According to a learned potential, harmonic, on a structure that the potential relaxed and DFT didn't, Mn<sub>17</sub>Fe<sub>12</sub> (space group I-43m) has an upper-to-lower edge frequency ratio of the lowest phonon band gap (machine-learning potential, 1 if no gap) of 1.02, a vibrational zero-point energy calculated with a machine learning force field of 37.4 meV/atom and a vibrational entropy at 298 K by a learned potential of 809 J/(mol K).
According to PET-MAD, harmonic, on a structure that the potential relaxed and DFT didn't, hexagonal Tl₂ThF₆ (space group No. 189) (element: F) has an upper-to-lower edge frequency ratio of the lowest phonon band gap (machine-learning potential, 1 if no gap) of 1.19, a vibrational zero-point energy calculated with a machine learning force field of 33.3 meV/atom, a vibrational entropy at 298 K by a learned potential of 329.4 J/(mol K), a fluorine phonon band centre from a machine-learned interatomic potential of 233 cm^-1, an average F force constant (MLIP) of 71 N/m and a √⟨u²⟩ per Cartesian direction for F at T = 0 K (machine-learned force field) of 0.0705 Å.
At the a learned potential, harmonic, on a structure that the potential relaxed and DFT didn't level, Na5Be2BF12 (space group I41/acd) (element: Na) shows an upper-to-lower edge frequency ratio of the lowest phonon band gap (machine-learning potential, 1 if no gap) of 1.07, a vibrational zero-point energy calculated with a machine learning force field of 67.0 meV/atom, a vibrational entropy at 298 K by a learned potential of 432 J/(mol K), a sodium phonon band centre from a machine-learned interatomic potential of 194 cm^-1 and a √⟨u²⟩ per Cartesian direction for Na at T = 298 K (machine-learned force field) of 0.128 Å.
At the a learned potential, harmonic, on a structure that the potential relaxed and DFT didn't level, Cu<sub>8</sub>Sn<sub>3</sub>GeS<sub>12</sub> (space group P1) shows an upper-to-lower edge frequency ratio of the lowest phonon band gap (machine-learning potential, 1 if no gap) of 1.34, a vibrational zero-point energy calculated with a machine learning force field of 37.3 meV/atom and a vibrational entropy at 298 K by a learned potential of 775 J/(mol K).
At the PET-OMat, harmonic, on a structure that the potential relaxed and DFT didn't level, YVCo<sub>3</sub> (space group Pmmn) shows an upper-to-lower edge frequency ratio of the lowest phonon band gap (machine-learning potential, 1 if no gap) of 1, a vibrational zero-point energy calculated with a machine learning force field of 31.6 meV/atom and a vibrational entropy at 298 K by a learned potential of 162.5 J/(mol K).
According to PET-OMat, harmonic, on a structure that the potential relaxed and DFT didn't, BaVC (space group P4/nmm) has an upper-to-lower edge frequency ratio of the lowest phonon band gap (machine-learning potential, 1 if no gap) of 1.26, a vibrational zero-point energy calculated with a machine learning force field of 56.5 meV/atom and a vibrational entropy at 298 K by a learned potential of 90.3 J/(mol K).
At the PET-MAD, harmonic, on a structure that the potential relaxed and DFT didn't level, Zr<sub>2</sub>GeN<sub>4</sub> (space group Pmma) shows an upper-to-lower edge frequency ratio of the lowest phonon band gap (machine-learning potential, 1 if no gap) of 1, a vibrational zero-point energy calculated with a machine learning force field of 73.8 meV/atom and a vibrational entropy at 298 K by a learned potential of 117.6 J/(mol K).
At the PET-OMat, harmonic, on a structure that the potential relaxed and DFT didn't level, BaCo<sub>4</sub>Pt<sub>2</sub> (space group P-3) shows an upper-to-lower edge frequency ratio of the lowest phonon band gap (machine-learning potential, 1 if no gap) of 1, a vibrational zero-point energy calculated with a machine learning force field of 27.7 meV/atom and a vibrational entropy at 298 K by a learned potential of 255.5 J/(mol K).
At the a learned potential, harmonic, on a structure that the potential relaxed and DFT didn't level, La7In3O2 (space group Cmmm) shows an upper-to-lower edge frequency ratio of the lowest phonon band gap (machine-learning potential, 1 if no gap) of 1.63, a vibrational zero-point energy calculated with a machine learning force field of 24.8 meV/atom and a vibrational entropy at 298 K by a learned potential of 498 J/(mol K).
At the PET-MAD, harmonic, on a structure that the potential relaxed and DFT didn't level, Pb<sub>2</sub>InGaTe<sub>5</sub> (space group Pna2<sub>1</sub>) shows an upper-to-lower edge frequency ratio of the lowest phonon band gap (machine-learning potential, 1 if no gap) of 1.13, a vibrational zero-point energy calculated with a machine learning force field of 17.5 meV/atom and a vibrational entropy at 298 K by a learned potential of 450.9 J/(mol K).
According to PET-MAD, harmonic, on a structure that the potential relaxed and DFT didn't, Ba<sub>3</sub>Y<sub>2</sub>P<sub>4</sub> (space group P2<sub>1</sub>/m) has an upper-to-lower edge frequency ratio of the lowest phonon band gap (machine-learning potential, 1 if no gap) of 1.07, a vibrational zero-point energy calculated with a machine learning force field of 27.9 meV/atom and a vibrational entropy at 298 K by a learned potential of 335.7 J/(mol K).
At the PET-MAD, harmonic, on a structure that the potential relaxed and DFT didn't level, Mo<sub>3</sub>As<sub>5</sub> (space group C2/m) shows an upper-to-lower edge frequency ratio of the lowest phonon band gap (machine-learning potential, 1 if no gap) of 1, a vibrational zero-point energy calculated with a machine learning force field of 33.7 meV/atom and a vibrational entropy at 298 K by a learned potential of 245.6 J/(mol K).
At the PET-OMat, harmonic, on a structure that the potential relaxed and DFT didn't level, TaFe2Rh (space group P4/mmm) shows an upper-to-lower edge frequency ratio of the lowest phonon band gap (machine-learning potential, 1 if no gap) of 1, a vibrational zero-point energy calculated with a machine learning force field of 32.2 meV/atom and a vibrational entropy at 298 K by a learned potential of 130.0 J/(mol K).
At the PET-OMat, harmonic, on a structure that the potential relaxed and DFT didn't level, GeV<sub>2</sub>S<sub>5</sub> (space group P-4m2) shows an upper-to-lower edge frequency ratio of the lowest phonon band gap (machine-learning potential, 1 if no gap) of 1, a vibrational zero-point energy calculated with a machine learning force field of 44.0 meV/atom and a vibrational entropy at 298 K by a learned potential of 213.6 J/(mol K).
According to a learned potential, harmonic, on a structure that the potential relaxed and DFT didn't, SnSeS (space group P2<sub>1</sub>/c) has an upper-to-lower edge frequency ratio of the lowest phonon band gap (machine-learning potential, 1 if no gap) of 1.12, a vibrational zero-point energy calculated with a machine learning force field of 32.0 meV/atom and a vibrational entropy at 298 K by a learned potential of 113.4 J/(mol K).
At the a learned potential, harmonic, on a structure that the potential relaxed and DFT didn't level, NdNiPt<sub>2</sub>Si (space group P4mm) shows an upper-to-lower edge frequency ratio of the lowest phonon band gap (machine-learning potential, 1 if no gap) of 1.14, a vibrational zero-point energy calculated with a machine learning force field of 33.1 meV/atom and a vibrational entropy at 298 K by a learned potential of 170.0 J/(mol K).
Experiment gives CaSO4 (anhydrite, Cmcm) a standard entropy of 106.5 J/(mol K) (298 K). According to a learned potential, harmonic, on a structure that the potential relaxed and DFT didn't, CaSO<sub>4</sub> (calcium sulfate) (space group I4<sub>1</sub>/amd) has an upper-to-lower edge frequency ratio of the lowest phonon band gap (machine-learning potential, 1 if no gap) of 1.13, a vibrational zero-point energy calculated with a machine learning force field of 94.6 meV/atom and a vibrational entropy at 298 K by a learned potential of 98.4 J/(mol K).
As measured, CsClO4 (Pnma) has a standard entropy of 41.89 cal/(mol K) (298 K). According to a learned potential, harmonic, on a structure that the potential relaxed and DFT didn't, CsClO<sub>4</sub> (cesium perchlorate) (space group Pnma) has an upper-to-lower edge frequency ratio of the lowest phonon band gap (machine-learning potential, 1 if no gap) of 3.3, a vibrational zero-point energy calculated with a machine learning force field of 81.7 meV/atom and a vibrational entropy at 298 K by a learned potential of 168.6 J/(mol K).
At the PET-MAD, harmonic, on a structure that the potential relaxed and DFT didn't level, BaZnO (space group Cmcm) shows an upper-to-lower edge frequency ratio of the lowest phonon band gap (machine-learning potential, 1 if no gap) of 1.16, a vibrational zero-point energy calculated with a machine learning force field of 27.8 meV/atom and a vibrational entropy at 298 K by a learned potential of 113.7 J/(mol K).
Experiment gives InS (Pnnm) a standard entropy of 67 J/(mol K) (298.15 K). According to a learned potential, harmonic, on a structure that the potential relaxed and DFT didn't, InS (indium monosulfide) (space group Pnnm) has an upper-to-lower edge frequency ratio of the lowest phonon band gap (machine-learning potential, 1 if no gap) of 1.24, a vibrational zero-point energy calculated with a machine learning force field of 34.3 meV/atom and a vibrational entropy at 298 K by a learned potential of 67.4 J/(mol K).
According to a learned potential, harmonic, on a structure that the potential relaxed and DFT didn't, LiGaAl<sub>2</sub>O<sub>5</sub> (space group Ima2) has an upper-to-lower edge frequency ratio of the lowest phonon band gap (machine-learning potential, 1 if no gap) of 1.04, a vibrational zero-point energy calculated with a machine learning force field of 84.2 meV/atom and a vibrational entropy at 298 K by a learned potential of 129.6 J/(mol K).
According to PET-MAD, harmonic, on a structure that the potential relaxed and DFT didn't, Ca<sub>4</sub>AuSb<sub>3</sub> (space group Cc) has an upper-to-lower edge frequency ratio of the lowest phonon band gap (machine-learning potential, 1 if no gap) of 1, a vibrational zero-point energy calculated with a machine learning force field of 22.0 meV/atom and a vibrational entropy at 298 K by a learned potential of 343.2 J/(mol K).
At the a learned potential, harmonic, on a structure that the potential relaxed and DFT didn't level, Y4Cr2NbSbO14 (space group C2/m) (element: Y) shows an upper-to-lower edge frequency ratio of the lowest phonon band gap (machine-learning potential, 1 if no gap) of 1.02, a vibrational zero-point energy calculated with a machine learning force field of 68.8 meV/atom, a vibrational entropy at 298 K by a learned potential of 405 J/(mol K), an yttrium phonon band centre from a machine-learned interatomic potential of 172 cm^-1 and a √⟨u²⟩ per Cartesian direction for Y at T = 298 K (machine-learned force field) of 0.077 Å.
At the PET-MAD, harmonic, on a structure that the potential relaxed and DFT didn't level, YCuAlP (space group P-4m2) shows an upper-to-lower edge frequency ratio of the lowest phonon band gap (machine-learning potential, 1 if no gap) of 1, a vibrational zero-point energy calculated with a machine learning force field of 37.6 meV/atom and a vibrational entropy at 298 K by a learned potential of 116.8 J/(mol K).
According to PET-MAD, harmonic, on a structure that the potential relaxed and DFT didn't, BiPtAlSe4 (space group Pnma) has an upper-to-lower edge frequency ratio of the lowest phonon band gap (machine-learning potential, 1 if no gap) of 1.48, a vibrational zero-point energy calculated with a machine learning force field of 29.5 meV/atom and a vibrational entropy at 298 K by a learned potential of 263.9 J/(mol K).
At the PET-OMat, harmonic, on a structure that the potential relaxed and DFT didn't level, Co4Si3 (space group R-3) shows an upper-to-lower edge frequency ratio of the lowest phonon band gap (machine-learning potential, 1 if no gap) of 1.05, a vibrational zero-point energy calculated with a machine learning force field of 47.6 meV/atom and a vibrational entropy at 298 K by a learned potential of 164.5 J/(mol K).
At the PET-MAD, harmonic, on a structure that the potential relaxed and DFT didn't level, Au2Ir2Te5 (space group Pm) shows an upper-to-lower edge frequency ratio of the lowest phonon band gap (machine-learning potential, 1 if no gap) of 1, a vibrational zero-point energy calculated with a machine learning force field of 21.8 meV/atom and a vibrational entropy at 298 K by a learned potential of 378.0 J/(mol K).
At the PET-MAD, harmonic, on a structure that the potential relaxed and DFT didn't level, Nb3SbS6 (space group P63/mcm) (element: Sb) shows an upper-to-lower edge frequency ratio of the lowest phonon band gap (machine-learning potential, 1 if no gap) of 1.26, a vibrational zero-point energy calculated with a machine learning force field of 44.3 meV/atom, a vibrational entropy at 298 K by a learned potential of 259 J/(mol K), an antimony phonon band centre from a machine-learned interatomic potential of 92 cm^-1, an average Sb force constant (MLIP) of 67 N/m and a √⟨u²⟩ per Cartesian direction for Sb at T = 0 K (machine-learned force field) of 0.0402 Å.
According to PET-MAD, harmonic, on a structure that the potential relaxed and DFT didn't, HfTi<sub>2</sub>N<sub>4</sub> (space group R-3m) has an upper-to-lower edge frequency ratio of the lowest phonon band gap (machine-learning potential, 1 if no gap) of 1, a vibrational zero-point energy calculated with a machine learning force field of 74.1 meV/atom and a vibrational entropy at 298 K by a learned potential of 123.2 J/(mol K).
At the PET-MAD, harmonic, on a structure that the potential relaxed and DFT didn't level, CdBeO<sub>2</sub> (space group Pca2<sub>1</sub>) shows an upper-to-lower edge frequency ratio of the lowest phonon band gap (machine-learning potential, 1 if no gap) of 1, a vibrational zero-point energy calculated with a machine learning force field of 78.0 meV/atom and a vibrational entropy at 298 K by a learned potential of 69.6 J/(mol K).
At the PET-MAD, harmonic, on a structure that the potential relaxed and DFT didn't level, AuGeSe<sub>3</sub> (space group Pm) shows an upper-to-lower edge frequency ratio of the lowest phonon band gap (machine-learning potential, 1 if no gap) of 1.09, a vibrational zero-point energy calculated with a machine learning force field of 27.0 meV/atom and a vibrational entropy at 298 K by a learned potential of 201.5 J/(mol K).
According to PET-MAD, harmonic, on a structure that the potential relaxed and DFT didn't, Ga<sub>4</sub>Ge<sub>3</sub> (space group C2/m) has an upper-to-lower edge frequency ratio of the lowest phonon band gap (machine-learning potential, 1 if no gap) of 1, a vibrational zero-point energy calculated with a machine learning force field of 28.7 meV/atom and a vibrational entropy at 298 K by a learned potential of 258.3 J/(mol K).